DFT results

CaCdSe$_2$ [P3m1, no. 156] | r2SCAN meta-GGA | cell volume: 112.1 Å³ | number of formula units Z: 1 | volume per atom: 28.02 Å³
C5H5NS3 [P-1] | PET-OMat-S+D3(BJ) (machine-learned potential) | unit cell volume (Z = 2): 352.3 Å³